{"formula": "Li₂Au", "sg": "Pnma, orthorhombic", "xc": "r2SCAN", "interband ε2 (0.5 eV)": 54, "interband ε2 (0.75 eV)": 35, "interband ε2 (1 eV)": 35, "interband ε2 (1.25 eV)": 31, "interband ε2 (1.5 eV)": 19, "interband ε2 (2 eV)": 7.8}
{"formula": "Cs₄Na₂Li₂Te₃Se", "sg": "Fmm2, orthorhombic", "xc": "r2SCAN", "formation energy [eV per atom]": -1.25}
{"formula": "L12 Pt₃Ga", "xc": "r2SCAN", "calculated band gap with spin-orbit coupling [eV]": 0.00}
{"formula": "Zr₃MoRu₂", "sg": "P4/mmm, tetragonal", "xc": "PBEsol", "density of states within about 0.2 eV of the Fermi level [states/eV per atom]": 0.697}
{"formula": "NbTiSi", "sg": "Fmmm, orthorhombic", "xc": "r²SCAN+SOC", "volume [Å³ per atom]": 15.9}
{"formula": "RbNa₂MnBr₆", "sg": "P1, triclinic", "xc": "HSE06", "calculated band gap [eV]": 1.05}
{"formula": "RbNa(SH)₂", "sg": "I4/m, tetragonal", "xc": "r²SCAN shifted to the HSE06 gap", "refractive index at long wavelengths": 1.76, "electronic permittivity": 3.08, "refractive index at 589 nm": 1.80, "birefringence at long wavelengths": 0.046, "birefringence at 589 nm": 0.049, "Abbe number": 26}
{"formula": "spinel CdIn₂O₄", "sg": "Fd3̄m, cubic", "xc": "r²SCAN + spin-orbit coupling", "valence spin splitting [meV]": 0.00, "valence spin splitting coefficient α [eV Å]": 0.00, "conduction spin splitting [meV]": 0.00, "conduction spin splitting coefficient α [eV Å]": 0.00}
{"formula": "D022-Mn3Ga", "sg": "I4/mmm", "case": "-2% uniaxial strain along [001]", "xc": "r2SCAN", "volume [Å³ per atom]": 13.2}
{"formula": "CsNaAu₂F₈", "sg": "Imm2, orthorhombic", "xc": "r2SCAN", "remark": "doubtful: it relaxed to a cell whose proportions differ from the given one's by over 8%", "lowest optical phonon at the zone centre (negative if imaginary) [cm⁻¹]": -89.68, "mean electronic relative permittivity": 2.426, "long-wavelength refractive index (mean over directions)": 1.558}
{"formula": "Re₂C(202̄3) surface", "sg": "P6₃/mmc, hexagonal", "xc": "r2SCAN", "surface energy [J/m²]": 3.95}
{"formula": "CuAu-ordered InGaP2", "sg": "P-4m2", "xc": "CHGNet 0.3.0 (machine-learned potential)", "volume [Å³ per atom]": 23.0}
{"formula": "Cu₃TaTe₃Se", "sg": "R3m, rhombohedral", "case": "hole transport", "xc": "r²SCAN + spin-orbit coupling", "remark": "The undoped crystal's own electrons and holes change the coefficient by 10 μV/K or more up to 10¹⁸ per cm³ at 900 K, and the second set's often at heavier doping and lower temperature too. Those values hang on the gap, and on giving electrons and holes the same relaxation time. r2SCAN usually makes a gap too narrow. HSE06 gives these bands a gap of 1.60 eV", "highest power factor over relaxation time (with a coefficient of at least 100 microvolt per K, 300 K) [×10¹⁰ W/(m K² s)]": 2.5, "highest power factor over relaxation time (with a coefficient of at least 100 microvolt per K, 600 K) [×10¹⁰ W/(m K² s)]": 22}
{"formula": "Sr4SbS2", "sg": "Cmcm", "xc": "r²SCAN+rVV10 shifted to the HSE06 gap", "calculated onset above band gap [eV]": 0.24, "onset of direct absorption at 10 per μm [eV]": 1.34, "direct absorption at 589 nm [per μm]": 9.2, "efficiency of an ideal solar cell 0.5 μm thick by direct absorption [%]": 19.0}
{"formula": "Cs₂Mg₃SnAs₄", "sg": "Cm, monoclinic", "xc": "HSE06", "calculated band gap [eV]": 0.35}
{"formula": "Sr₂VF₇", "sg": "P2₁/c, monoclinic", "xc": "HSE06", "calculated least direct gap [eV]": 4.48}
{"formula": "BaMg₂AgSi(100) surface", "sg": "I4mm, tetragonal", "case": "4.5 Å film", "xc": "r2SCAN", "calculated band gap [eV]": 0.00}
{"formula": "Mo₁₆Ga₅Al₇B₁₆", "sg": "Cmm2, orthorhombic", "xc": "r2SCAN", "volume [Å³ per atom]": 11.4}
{"formula": "Fe₃Rh₁₂Cu", "sg": "P4/mmm, tetragonal", "xc": "r2SCAN", "volume [Å³ per atom]": 13.4}
{"formula": "NASICON-type RbSn₂(PO₄)₃", "xc": "r2SCAN", "static dielectric constant": 6.7}
{"formula": "Ca₆Ag₂In", "sg": "Immm, orthorhombic", "xc": "r2SCAN", "formation energy [eV per atom]": -0.30}
{"formula": "Y₆BiAs₂P₃", "sg": "C2/m, monoclinic", "xc": "r2SCAN", "reflectance (450 nm) [%]": 34, "reflectance (550 nm) [%]": 35, "reflectance (633 nm) [%]": 36, "reflectance (650 nm) [%]": 36}
{"formula": "C₆H₈N₂O₄S", "sg": "P2₁/m, monoclinic", "xc": "r²SCAN + spin-orbit coupling", "r2SCAN gap with the coupling [eV]": 3.79}
{"formula": "KTl₂AlF₆", "sg": "Fm3̄m, cubic", "xc": "SevenNet-l3i5 (machine-learned potential)", "remark": "without LO-TO splitting", "highest zone-center phonon [cm⁻¹]": 545}